First-principles data

CoNiCu (space group P3m1, No. 156) by r2SCAN+rVV10 (remark: other calculations of this phase find no net moment) => magnetic moment 2.42 μB/formula unit
SrAlSiN₃ (space group Cc, No. 9) by r2SCAN meta-GGA => magnetic moment 0.00 μB/formula unit
CFC-12 (space group Fdd2, No. 43) by r2SCAN+rVV10 => magnetic moment 0.00 μB/formula unit
Mg₃Er (space group Fm3̄m, No. 225) by PBEsol+SOC (remark: other calculations of this phase find no net moment) => magnetic moment 2.33 μB/formula unit
DyCuPb (space group P4₂/mmc, No. 131) by HISS (remark: doubtful: the cells may be in different spin or electronic states, so their differences needn't come from the stated change; another spin order may be lower) => magnetic moment 5.24 μB/formula unit
Mn₃Zn₁₁ (space group Cmmm, No. 65) by r2SCAN meta-GGA => magnetic moment 0.00 μB/formula unit
NiBSe₃ (space group C2/m, No. 12) by r2SCAN+rVV10 => magnetic moment 0.00 μB/formula unit
Zr₂Co (space group I4/mcm, No. 140) by DFT (PBE) => magnetic moment 0.00 μB/formula unit
K4CuMnF8 (space group P4/mmm) by r2SCAN meta-GGA (remark: another spin order may be lower) => magnetic moment 5.89 μB/formula unit
LiPH₂Se₂ (space group C2/m, No. 12) by r2SCAN+D4 => magnetic moment 0.00 μB/formula unit
La2Co2NiPtAs4 (space group C222) by DFT (PBEsol) (remark: another spin order may be lower) => magnetic moment 2.20 μB/formula unit
Rb₂AuI (space group P4/mmm, No. 123) by r2SCAN meta-GGA => magnetic moment 0.00 μB/formula unit
KFe₂Te₂ (space group Cmmm, No. 65) by r2SCAN meta-GGA (remark: the magnetic order is undecided) => magnetic moment 0.00 μB/formula unit
MgZn₃Te₄ (space group P4̄m2, No. 115) by r2SCAN+rVV10 => magnetic moment 0.00 μB/formula unit
LaWB4 (space group P2/m) by r2SCAN+rVV10 => magnetic moment 0.00 μB/formula unit
LiB₂C₂ (space group Pnnm, No. 58) by r2SCAN meta-GGA => magnetic moment 0.00 μB/formula unit